First-principles data

compound & space group & functional & remark & result \\
\hline
ZnIn$_{5}$O$_{8}$ & F$\bar{4}$3m & r2SCAN+rVV10 & - & net moment 0.00 μB/formula unit \\
LaWN$_{3}$ & R3c & r2SCAN+D4 & - & total spin moment 0.00 μB/formula unit \\
Y$_{3}$IrO$_{7}$ & P2$_{1}$/m & r2SCAN meta-GGA & - & total spin moment 0.00 μB per formula unit \\
Li2Nb3Si4 & Amm2 & DFT (PBEsol) & - & net magnetic moment 0.00 μB per formula unit \\
CaYPS & P4/mmm & r2SCAN meta-GGA & - & total magnetic moment per formula unit 0.00 μB \\
AcZrO2N & Pnma & r2SCAN meta-GGA & - & total magnetic moment 0.00 μB/formula unit \\
K$_{2}$B$_{4}$O$_{7}$ & P$\bar{1}$ & PBE0 & - & net magnetic moment 0.00 μB/formula unit \\
elpasolite Cs2NaLuCl6 & Fm-3m & DFT (PBEsol) & - & total magnetic moment 0.00 μB per formula unit \\
HgGa$_{4}$As$_{4}$S & I$\bar{4}$ & r2SCAN+rVV10 & - & net moment per formula unit 0.00 μB \\
HgIn2Se3S & R-3m & r2SCAN+rVV10 & - & net magnetic moment 0.00 μB per formula unit \\
VCo3 & P63/mmc & optB86b-vdW & - & magnetic moment 0.00 μB per formula unit \\
Ir$_{2}$Cu$_{2}$Ni & C2/m & r2SCAN meta-GGA & another spin order may be lower & magnetic moment 0.51 μB/formula unit \\
Lu$_{8}$B$_{18}$O$_{27}$Cl$_{24}$ & P3 & r2SCAN+rVV10 & - & net moment 0.00 μB per formula unit \\
orthorhombic SiSe$_{2}$ & - & rev-vdW-DF2 & - & total magnetic moment 0.00 μB per formula unit \\
rutile NiF$_{2}$ & - & WC & - & net magnetic moment 0.00 μB/formula unit \\
Ti$_{2}$Hf$_{2}$O$_{7}$ & C2/m & HSE06 hybrid DFT & another spin order may be lower & net magnetic moment 2.00 μB per formula unit \\
LiPr$_{2}$Ni$_{2}$ & P4/mbm & r2SCAN meta-GGA & 4f moments left out & total magnetic moment 0.00 μB per formula unit \\
Ba3AgSb2O9 & P-3m1 & r2SCAN meta-GGA & - & total spin moment 0.00 μB/formula unit \\
SrCr3O7 & Pmmn & r2SCAN meta-GGA & another spin order may be lower & magnetic moment 6.00 μB/formula unit \\
Tl$_{5}$SrTiNbSe$_{8}$ & Pc & r2SCAN+rVV10 & - & net magnetic moment 0.00 μB per formula unit \\
YFe$_{2}$GeSi & I4mm & r2SCAN meta-GGA & doubtful: it relaxed to a cell whose proportions differ from the given one's by over 8% & magnetic moment per formula unit 5.11 μB \\
Y11Mg2Ni6 & Cm & r2SCAN meta-GGA & - & net magnetic moment 0.00 μB per formula unit \\
LaMnAlO$_{4}$ & Pnma & r2SCAN+U & the magnetic order is undecided & total magnetic moment 0.00 μB/formula unit \\
TiNbB$_{4}$ & P6/mmm & r2SCAN meta-GGA & - & total magnetic moment 0.00 μB per formula unit \\
CaLu2ZrSeS5 & Cm & r2SCAN+rVV10 & - & total spin moment 0.00 μB/formula unit \\
CrSBr & P42/mmc & r2SCAN meta-GGA & - & magnetic moment per formula unit 3.0 μB \\
YCo$_{2}$P$_{2}$ & I4/mmm & OFR2 & other calculations of this phase find no net moment & magnetic moment 1.39 μB per formula unit \\
Ti$_{3}$VC$_{4}$ & Cmmm & r2SCAN meta-GGA & - & net magnetic moment 0.00 μB per formula unit \\
La$_{3}$CTe & Pm$\bar{3}$m & r2SCAN+rVV10 & - & net magnetic moment 0.00 μB/formula unit \\
KEuPS$_{4}$ & Pnma & r2SCAN+rVV10 & - & magnetic moment 7.0 μB/formula unit \\
CuC$_{4}$N$_{3}$ & P2$_{1}$ & r2SCAN+D4 & - & magnetic moment 0.00 μB/formula unit \\
VTe$_{2}$ & Pa$\bar{3}$ & r2SCAN+rVV10 & - & magnetic moment 3.0 μB per formula unit \\